When Pt2Y7S2 in Imm2, no. 44 is calculated with r2SCAN, the L* is 72, the CIE a* is -1, the b* is 11 and the C* (CIELAB color) is 11.
We ran r2SCAN+rVV10 on Cu2ScTe3 in C2/m and found that its L* is 64, its CIE a* is -2, its b* is 0.00 and its C* (CIELAB color) is 2.